Calculated properties

At the LDA level, Sr3Bi2Te6 [R-3m] shows an effective mass of electrons of 0.17 m_0.

According to r2SCAN, tetragonal Mg1 O6 Ru2 [P4$_2$/mnm, no. 136] has an effective mass of electrons of 0.99 m_0.

At the r²SCAN+rVV10 level, Cs2NbBr5Cl [I4mm] shows an effective mass of electrons of 2.10 m_0.

At the HISS+SOC level, trigonal Cu2 Se2 Sr1 [P$\bar{3}$m1, no. 164] shows an effective mass of electrons of 0.17 m_0.

According to r²SCAN+rVV10, monoclinic C$_6$H$_{18}$F$_4$O$_2$P$_2$Si [P2$_1$/c, no. 14] has an effective mass of electrons of 0.65 m_0.

According to r²SCAN+U, tetragonal La2 Ni1 O4 [I4/mmm, no. 139] has an effective mass of electrons of 0.59 m_0.

At the r2SCAN level, monoclinic B2 Na5 O13 P3 [P2$_1$, no. 4] shows an effective mass of electrons of 0.55 m_0.

At the r2SCAN level, monoclinic Ac1 La1 O4 [Cm, no. 8] shows an effective mass of electrons of 1.10 m_0.

At the r²SCAN+rVV10 level, monoclinic Ba2 Cu2 S1 Se2 [C2/m, no. 12] shows an effective mass of electrons of 0.51 m_0.

According to r2SCAN, rhombohedral Ba1 Bi1 O6 Sb1 Sr1 [R3, no. 146] has an effective mass of electrons of 0.43 m_0.

At the mBEEF level, hexagonal Ag1 Ca1 Sb1 [P6$_3$mc, no. 186] (remark: doubtful: the gap is so narrow that the bands may be inverted) shows an effective mass of electrons of 0.32 m_0.

According to r²SCAN+D3(BJ), a nanosheet of rhombohedral Ni1 O2 [R$\bar{3}$m, no. 166] (2 layers) has an effective mass of electrons of 0.90 m_0.

According to r²SCAN+rVV10, monoclinic P1 Sn1 Te3 [Pc, no. 7] has an effective mass of electrons of 0.63 m_0.

At the HSE06 level, rhombohedral Al4 Cu1 Ga1 O8 [R3m, no. 160] shows an effective mass of electrons of 0.36 m_0.

According to r²SCAN+D3(BJ)-ATM, monoclinic ordered Cs$_{0.5}$Rb$_{0.5}$KAuBi [Pm, no. 6] has an effective mass of electrons of 0.27 m_0.

At the HSE06 level, orthorhombic perovskite CaCoO$_3$ shows an effective mass of electrons of 0.69 m_0.